Simulation summary

A neutral $\mathrm{V_{Ga}}$ center in GaPd$_{3}$Sc$_{4}$ in R$\bar{3}$m (in the gallium-rich limit) was studied in DFT (r2SCAN), where its unrelaxed defect formation energy equals 2.19 eV and its change in total magnetic moment equals 0.0 Bohr magnetons.